compound, symmetry, system, theory, calculated band gap [eV], experiment
TiMo₃N₄, #221, -, r2SCAN, 0.00, -
Zn2AlIn3O8, R-3m, -, DD-r2SCANH, 4.46, -
La₃LuCu₂O₈, #99, -, r2SCAN, 0.00, -
TiMo₅Ge₂, #115, -, r2SCAN, 0.00, -
LaTi2InC, P4/mmm, on the lattice of LaTi2AlC, HSE06, 0.00, -
TiVSi, #129, on the lattice of HfVSi, HSE06, 0.00, -
Sr₄Sn₁₁MoO₁₆, #1, -, r2SCANh, 1.61, -
Li₂CdSiSe₂STe, #8, +0.8% biaxial strain in the (001) plane, DD-r2SCANH, 3.00, -
RhSBr, F-43m, -, HSE06, 2.07, -
Y₄TaN₅, #79, -, r2SCAN, 0.00, -
AgCuZnSiSe4, I-4, -1% biaxial strain in the (100) plane, HSE12, 1.80, -
Li₂Sr₂ZrS₅, #12, -, HSE06, 1.72, -
NiAg₂Sn₂, #187, on the lattice of NiCu2Sn2, HSE06, 0.00, -
BeGeAs₂, #122, -, HSE06, 1.30, -
MnNi₆As, #123, -, r2SCAN, 0.00, -
MgLa₂Ga₂, -, "(100) slab, about 8 Å thick (on the ordered crystal's own axes)", PBEsol, 0.00, -
Zn₀.₅Mg₀.₅Te, #186, random solid solution, HSE06, 2.68, -
Na₂CdZn₂O₄, #12, -, HSE06, 2.39, -
GaAlS₃, #9, +1.5% uniaxial strain along [001], HSE06, 3.32, -
scandium(III) sulfide(001) surface, #70, 10.9 Å film, r2SCAN+D3(BJ), 1.79, bulk Sc2S3 (Fddd): band gap = 2.8 eV
Sr₂SeS, #166, -, HSE06, 3.19, -
bixbyite indium oxide, #206, -, HSE06, 2.60, band gap = 2.9 eV (bixbyite)
InGa2P2Sb, Cm, -, MS-PBEl, 0.24, -
YAg₁₆Al₇B₈O₃₂, #82, -, HSE06, 1.89, -